DFT results

hybrid DFT (HSE06) predicts that ScNaCl4 in Pbcn, #60 has a volume of the conventional unit cell of 634.3 Å³, a number of formula units Z of 4 and a volume per atom of 26.43 Å³.

LAK predicts that SnGe in Pmma has a volume of the conventional unit cell of 123.3 Å³, a number of atoms in the cell of 4 and a volume per atom of 30.84 Å³.

r²SCANh predicts that NbBi7Lu8O32 in C2, #5 has a volume of the conventional unit cell of 1189 Å³, a number of formula units Z of 2 and a volume per atom of 12.39 Å³.

r²SCAN+rVV10 predicts that AlSc22GdTe12S24 in Pmm2, #25 has a volume of the conventional unit cell of 1504 Å³ and a number of formula units Z of 1.

r²SCAN-L gives AgPdLaCa in F-43m, #216 a volume of the conventional unit cell (16 atoms) of 399.4 Å³ and a volume per atom of 24.96 Å³.

DFT (r2SCAN) predicts that Ga2In2PAs3 in R3m, #160 has a volume of the conventional unit cell (hexagonal axes) of 598.5 Å³ and a number of formula units Z of 3.

DFT (r2SCAN) predicts that ReHf5Ba24O36 in P-3, #147 has a volume of the conventional unit cell (66 atoms) of 1200 Å³.

DFT (PBE) predicts that Mg2CdZnO4 in P3m1 has a volume of the conventional unit cell of 107.0 Å³ and a number of atoms in the cell of 8.

DFT (r2SCAN) gives Hf2CS MAX phase a volume of the conventional unit cell (Z = 2) of 118.8 Å³.

DFT (r2SCAN) gives Ru2ThGeP in I4mm, #107 a volume of the conventional unit cell of 173.6 Å³, a number of atoms in the cell of 10 and a volume per atom of 17.36 Å³.

hybrid DFT (HSE06) predicts that HgMg3S4 in Cmmm, #65 has a volume of the conventional unit cell of 296.6 Å³, a number of atoms in the cell of 16 and a volume per atom of 18.54 Å³.

r²SCAN+U gives MoFeCsO5 in Pnma, #62 a volume of the conventional unit cell (Z = 4) of 679.7 Å³ and a volume per atom of 21.24 Å³.

r²SCAN+rVV10 predicts that Mn2P2S3Se3 in R3, #146 has a volume of the conventional unit cell (hexagonal axes) of 655.0 Å³ and a number of formula units Z of 3.

r²SCAN-L gives CoNi3Nb2 in R-3m, #166 a volume of the conventional unit cell (hexagonal axes, 18 atoms) of 230.2 Å³.

PET-OMat-S (machine-learned potential) predicts that AgZnInSe3 in Cm has a volume of the conventional unit cell (12 atoms) of 325.6 Å³.

PBE+D3(BJ) gives MgHgBr4 in P-4m2 a volume of the conventional unit cell of 193.3 Å³, a number of formula units Z of 1 and a volume per atom of 32.22 Å³.

DFT (r2SCAN) predicts that Ni3Pd in P2/m has a volume of the conventional unit cell of 94.32 Å³, a number of formula units Z of 2 and a volume per atom of 11.79 Å³.

PET-OMat-S (machine-learned potential) predicts that half-Heusler PdTiGe has a volume of the conventional unit cell (Z = 4) of 211.6 Å³.

DFT (PBE) gives SiGeO4 in P-42_1m, #113 a volume of the conventional unit cell of 106.4 Å³, a number of atoms in the cell of 12 and a volume per atom of 8.866 Å³.

DFT (r2SCAN) predicts that Sn2In3RhSr3 in P-62m, #189 has a volume of the conventional unit cell (9 atoms) of 248.6 Å³.

PBE+D3(BJ) predicts that SnHfS4 in P-3m1, #164 has a volume of the conventional unit cell of 132.6 Å³ and a number of atoms in the cell of 6.

vdW-DF3-opt2 gives lacunar spinel Mo4GaS8 in F-43m, #216 a volume of the conventional unit cell of 922.5 Å³ and a number of atoms in the cell of 52.

DFT (r2SCAN) gives GaCa2SbO6 in P2_1/c, #14 a volume of the conventional unit cell (Z = 2) of 228.8 Å³ and a volume per atom of 11.44 Å³.

rVV10 gives C6H8N2O2S in P2_1/c, #14 a volume of the conventional unit cell (76 atoms) of 723.2 Å³.

DFT (r2SCAN) predicts that CsCl-type RuSi in Pm-3m has a volume of the conventional unit cell of 24.79 Å³ and a number of atoms in the cell of 2.

DFT (r2SCAN) gives zinc-blende BeTe a volume of the conventional unit cell (Z = 4) of 181.1 Å³ and a volume per atom of 22.64 Å³.

DFT (PBEsol) gives Sn2Ge2SSe3 in I4/mmm, #139 a volume of the conventional unit cell of 374.2 Å³ and a number of formula units Z of 2.

DFT (r2SCAN) predicts that NbInO4 in Cmcm, #63 has a volume of the conventional unit cell (24 atoms) of 354.6 Å³.

r²SCAN+rVV10 predicts that HgMgSe2 in Pmn2_1, #31 has a volume of the conventional unit cell of 219.7 Å³ and a number of formula units Z of 2.

r²SCAN+D3(BJ)-ATM predicts that Mo7Ti in P4/mmm, #123 has a volume of the conventional unit cell of 123.9 Å³, a number of formula units Z of 1 and a volume per atom of 15.49 Å³.

PET-OMat-S (machine-learned potential) gives B8 MnO a volume of the conventional unit cell of 46.56 Å³ and a number of atoms in the cell of 4.

r²SCAN+rVV10 predicts that Au2Ba2Te in R-3m, #166 has a volume of the conventional unit cell (hexagonal axes, Z = 3) of 506.4 Å³.